DFT results

Calculations on MnNi6Ga in P-6m2 with DFT (LDA) yield a cell volume V (Z = 1) of 83.68 Å³ and a volume per atom of 10.46 Å³. With PET-OMAD-S (machine-learned potential), we obtain for rhombohedral In$_4$AlSb$_2$As$_3$ in R3m, no. 160 a cell volume V (hexagonal axes) of 888.3 Å³, a number of formula units Z of 3 and a volume per atom of 29.61 Å³. Calculations on orthorhombic ordered In$_{0.5}$Ga$_{0.5}$Sb in C222, no. 21 with SevenNet-0 (machine-learned potential) yield a cell volume V (24 atoms) of 636.5 Å³. Calculations on rock-salt TiN in Fm-3m with DFT (r2SCAN) yield a cell volume V (8 atoms) of 76.20 Å³. Calculations on orthorhombic Y$_2$OsC$_2$ in Pnma, no. 62 with DFT (r2SCAN) yield a cell volume V of 324.0 Å³, a number of atoms in the cell of 20 and a volume per atom of 16.20 Å³. With GFN1-xTB (tight binding), we obtain for hexagonal gallium phosphide in P$\bar{6}$m2, no. 187 a cell volume V (Z = 1) of 38.99 Å³ and a volume per atom of 19.50 Å³. Calculations on TiTa2Ge3Si3 in C2 with DFT (PBEsol) yield a cell volume V (Z = 2) of 268.9 Å³. With DFT (PBEsol), we obtain for Mg₂SeSO₂ in R3m a cell volume V (hexagonal axes) of 269.5 Å³ and a number of atoms in the cell of 18.